orthorhombic Pd₁₄CuSi (Amm2) by r2SCAN meta-GGA → field gradient Vzz (Cu) 2.17 ×10²¹ V/m², field gradient's asymmetry (Cu) 0.02, quadrupole coupling size (Cu) 11.5 MHz, highest NQR line (Cu) 5.77 MHz, field gradient Vzz (Si) -1.63 ×10²¹ V/m², field gradient's asymmetry (Si) 0.52